First-principles data

trinickel tetraselenide in P-1, triclinic by r²SCAN → mean atoms-in-molecules (AIM) charge on Ni 0.53 e, mean atoms-in-molecules (AIM) charge on Se -0.40 e
AlPtTi in P-62c, hexagonal by r²SCAN → mean atoms-in-molecules (AIM) charge on Ti 1.52 e, mean atoms-in-molecules (AIM) charge on Pt -3.26 e, mean atoms-in-molecules (AIM) charge on Al 1.75 e
NpLuBa2O6 in Fm-3m, cubic by r2SCAN+U → mean atoms-in-molecules (AIM) charge on Ba 1.59 e, mean atoms-in-molecules (AIM) charge on Lu 2.18 e, mean atoms-in-molecules (AIM) charge on Np 2.64 e, mean atoms-in-molecules (AIM) charge on O -1.33 e
Np2InK3S6 in C2/m, monoclinic by r2SCAN+rVV10 → mean atoms-in-molecules (AIM) charge on K 0.80 e, mean atoms-in-molecules (AIM) charge on In 1.41 e, mean atoms-in-molecules (AIM) charge on Np 1.89 e, mean atoms-in-molecules (AIM) charge on S -1.27 e
In3Au4MgBa2 in P-4m2, tetragonal by r²SCAN → mean atoms-in-molecules (AIM) charge on Ba 1.32 e, mean atoms-in-molecules (AIM) charge on Mg 1.44 e, mean atoms-in-molecules (AIM) charge on Au -1.28 e, mean atoms-in-molecules (AIM) charge on In 0.35 e
C7H7N2NdO8 in P-1, triclinic by r2SCAN+rVV10 → mean atoms-in-molecules (AIM) charge on Nd 2.34 e, mean atoms-in-molecules (AIM) charge on C 1.08 e, mean atoms-in-molecules (AIM) charge on O -1.27 e, mean atoms-in-molecules (AIM) charge on N -1.29 e, mean atoms-in-molecules (AIM) charge on H 0.41 e
CuAgSbO4 in Imma, orthorhombic by r2SCAN+U → mean atoms-in-molecules (AIM) charge on Ag 0.68 e, mean atoms-in-molecules (AIM) charge on Cu 1.19 e, mean atoms-in-molecules (AIM) charge on Sb 2.98 e, mean atoms-in-molecules (AIM) charge on O -1.21 e
NdMgPt in P-62m by r²SCAN → mean atoms-in-molecules (AIM) charge on Nd 1.42 e, mean atoms-in-molecules (AIM) charge on Mg 1.40 e, mean atoms-in-molecules (AIM) charge on Pt -2.83 e
spinel Cr2ZnSe4 by r²SCAN → mean atoms-in-molecules (AIM) charge on Zn 0.85 e, mean atoms-in-molecules (AIM) charge on Cr 1.29 e, mean atoms-in-molecules (AIM) charge on Se -0.85 e
InAl2N3 in Cc by r²SCAN → mean atoms-in-molecules (AIM) charge on In 1.51 e, mean atoms-in-molecules (AIM) charge on Al 2.48 e, mean atoms-in-molecules (AIM) charge on N -2.15 e
UBa3TlS6 in R-3c, rhombohedral by r2SCAN+rVV10 → mean atoms-in-molecules (AIM) charge on Tl 0.54 e, mean atoms-in-molecules (AIM) charge on Ba 1.50 e, mean atoms-in-molecules (AIM) charge on U 2.14 e, mean atoms-in-molecules (AIM) charge on S -1.20 e
SnNiLa2 in Pnma, orthorhombic by r²SCAN → mean atoms-in-molecules (AIM) charge on La 1.27 e, mean atoms-in-molecules (AIM) charge on Ni -0.92 e, mean atoms-in-molecules (AIM) charge on Sn -1.62 e
Sc3Rh2Ag in P4/mmm by r²SCAN → mean atoms-in-molecules (AIM) charge on Sc 1.56 e, mean atoms-in-molecules (AIM) charge on Rh -1.73 e, mean atoms-in-molecules (AIM) charge on Ag -1.22 e
C12H19NO7 in P21, monoclinic by r2SCAN+rVV10 → mean atoms-in-molecules (AIM) charge on C 0.62 e, mean atoms-in-molecules (AIM) charge on H 0.11 e, mean atoms-in-molecules (AIM) charge on O -1.16 e, mean atoms-in-molecules (AIM) charge on N -1.30 e
RuBiO4 in C2/c, monoclinic by r²SCAN → mean atoms-in-molecules (AIM) charge on Bi 2.00 e, mean atoms-in-molecules (AIM) charge on Ru 2.16 e, mean atoms-in-molecules (AIM) charge on O -1.04 e
lutetium hafnate in C2/m, monoclinic by r²SCAN → mean atoms-in-molecules (AIM) charge on Lu 2.23 e, mean atoms-in-molecules (AIM) charge on Hf 2.63 e, mean atoms-in-molecules (AIM) charge on O -1.39 e
LaIrCuSi2 in I-4m2 by r²SCAN → mean atoms-in-molecules (AIM) charge on La 1.54 e, mean atoms-in-molecules (AIM) charge on Ir -1.65 e, mean atoms-in-molecules (AIM) charge on Cu -0.11 e, mean atoms-in-molecules (AIM) charge on Si 0.11 e
In3Ti13 in Amm2, orthorhombic by r²SCAN → mean atoms-in-molecules (AIM) charge on Ti 0.28 e, mean atoms-in-molecules (AIM) charge on In -1.20 e
BaHfWN4 in P21/m by r²SCAN → mean atoms-in-molecules (AIM) charge on Ba 1.52 e, mean atoms-in-molecules (AIM) charge on Hf 2.43 e, mean atoms-in-molecules (AIM) charge on W 2.33 e, mean atoms-in-molecules (AIM) charge on N -1.57 e
AuCuO2 in C2/m, monoclinic by r²SCAN → mean atoms-in-molecules (AIM) charge on Cu 1.30 e, mean atoms-in-molecules (AIM) charge on Au 0.58 e, mean atoms-in-molecules (AIM) charge on O -0.94 e
C11H15NO3 in P-1, triclinic by r2SCAN+rVV10 → mean atoms-in-molecules (AIM) charge on C 0.31 e, mean atoms-in-molecules (AIM) charge on H 0.10 e, mean atoms-in-molecules (AIM) charge on O -1.20 e, mean atoms-in-molecules (AIM) charge on N -1.36 e
BaSb2B4O12 in C2/c, monoclinic by r²SCAN → mean atoms-in-molecules (AIM) charge on Ba 1.73 e, mean atoms-in-molecules (AIM) charge on Sb 3.18 e, mean atoms-in-molecules (AIM) charge on B 2.43 e, mean atoms-in-molecules (AIM) charge on O -1.48 e
YPt2GeSi in P4/nmm by r²SCAN → mean atoms-in-molecules (AIM) charge on Y 1.81 e, mean atoms-in-molecules (AIM) charge on Pt -1.59 e, mean atoms-in-molecules (AIM) charge on Ge 0.24 e, mean atoms-in-molecules (AIM) charge on Si 1.14 e
PbCa2Rb3F9 in P-3m1, trigonal by r²SCAN → mean atoms-in-molecules (AIM) charge on Rb 0.91 e, mean atoms-in-molecules (AIM) charge on Ca 1.66 e, mean atoms-in-molecules (AIM) charge on Pb 1.58 e, mean atoms-in-molecules (AIM) charge on F -0.85 e
U2AgCs2S6 in C2/m, monoclinic by r2SCAN+rVV10 → mean atoms-in-molecules (AIM) charge on Cs 0.82 e, mean atoms-in-molecules (AIM) charge on Ag 0.50 e, mean atoms-in-molecules (AIM) charge on U 2.16 e, mean atoms-in-molecules (AIM) charge on S -1.08 e
CeLi2As2 in P-3m1, trigonal by r²SCAN → mean atoms-in-molecules (AIM) charge on Li 0.87 e, mean atoms-in-molecules (AIM) charge on Ce 1.66 e, mean atoms-in-molecules (AIM) charge on As -1.70 e
PbAl2Se4O12 in P1, triclinic by r²SCAN → mean atoms-in-molecules (AIM) charge on Pb 1.54 e, mean atoms-in-molecules (AIM) charge on Al 2.61 e, mean atoms-in-molecules (AIM) charge on Se 2.10 e, mean atoms-in-molecules (AIM) charge on O -1.26 e
Tl3TbTm2Se6 in C2/m by r2SCAN+rVV10 → mean atoms-in-molecules (AIM) charge on Tl 0.58 e, mean atoms-in-molecules (AIM) charge on Tb 1.87 e, mean atoms-in-molecules (AIM) charge on Tm 1.89 e, mean atoms-in-molecules (AIM) charge on Se -1.23 e
Cr2Ni6Rh in Fmmm by r²SCAN → mean atoms-in-molecules (AIM) charge on Cr 0.77 e, mean atoms-in-molecules (AIM) charge on Ni -0.16 e, mean atoms-in-molecules (AIM) charge on Rh -0.59 e
Zr8Mg in I4/mmm, tetragonal by r²SCAN → mean atoms-in-molecules (AIM) charge on Mg 1.35 e, mean atoms-in-molecules (AIM) charge on Zr -0.16 e
ZnFeSc4 in C2/c, monoclinic by r²SCAN → mean atoms-in-molecules (AIM) charge on Sc 1.14 e, mean atoms-in-molecules (AIM) charge on Fe -2.36 e, mean atoms-in-molecules (AIM) charge on Zn -2.20 e
ScTiAu6 in Pmm2 by r²SCAN → mean atoms-in-molecules (AIM) charge on Sc 1.73 e, mean atoms-in-molecules (AIM) charge on Ti 1.60 e, mean atoms-in-molecules (AIM) charge on Au -0.55 e